At the r²SCAN level, ZnRu2Ce2 (Immm) (on the lattice of La2Ru2Zn) shows a lowest optical phonon frequency at Γ (imaginary shown as negative) of -62.49 cm⁻¹.

At the BLYP level, Ni6BSi2 (P-62m) (remark: doubtful: it includes the strain energy of another functional's geometry) shows a heat of formation of -0.29 eV per atom.

According to r²SCAN, ZrTa2C3 (Immm) has an intensity reflection coefficient at 450 nm of 26 %, an intensity reflection coefficient at 550 nm of 30 %, an intensity reflection coefficient at 633 nm of 51 % and an intensity reflection coefficient at 650 nm of 55 %.

At the HSE level, titanium aluminium carbide 312 MAX phase shows a heat of formation of -0.90 eV per atom.

According to r²SCAN+rVV10 shifted to the HSE06 gap, Tl2SiSe2S (C2/m) has a calculated onset energy in excess of the band gap Eg of 0.08 eV, an energy at which direct absorption first reaches 10 per micrometre of 2.67 eV, an α at 589 nm (direct transitions only) of 0.00 per μm and an ideal PCE at 0.5 μm absorber thickness (direct transitions only) of 16.1 %.

At the B3LYP level, Mg3Cd2HgS6 (P3m1) shows a calculated E_gap of 2.41 eV.

According to r²SCAN with HSE06 band edges, a vacant indium site in Ga3InN4 (Cm) (remark: further charges may be stable) has a zero-phonon energy for electron capture at a centre of charge +3 of 1.28 eV, a relaxation energy E_rel (electron capture, initial charge +3) of 0.64 eV, a mean phonon energy ħω for electron capture at q = +3 of 71 meV, a classical electron capture barrier ΔEb (initial charge +3) of 0.16 eV, an emission maximum assuming radiative electron capture by a center of charge +3 of 0.64 eV and an emission linewidth at room temperature for electron capture by the +3 charge state of 0.54 eV.

According to r²SCAN, non-crystalline Ge0.31As0.13Te0.44Se0.12 (remark: a learned potential made the glass) has a static dielectric constant of 20.901.

According to r²SCAN, Mg8In3Sn2 (Cmmm) has a real part ε1 of the complex permittivity for 633 nm light of 6.3 and an imaginary part of the dielectric function at 633 nm of 38.

At the r²SCAN level, HfTiMnAu (P4mm) shows a lowest optical phonon frequency at Γ (imaginary shown as negative) of 79.90 cm⁻¹.

According to r²SCAN+rVV10, Ba6AlSb2 (P-62m) has a N(EF) including spin-orbit coupling of 0.57 per eV per atom.

According to HSE, MgBeZn2S4 (I-42m) has a calculated smallest direct gap of 4.148 eV and a harmonic mean of the directional hole effective masses of 0.480 m_0.